Computed values

Crystal	Space group	Functional	Sommerfeld coefficient [mJ/(mol K²)]
ordered Hf₀.₅Ti₀.₅In₂Al₃	I4̄2m	PBEsol+DMFT	6.990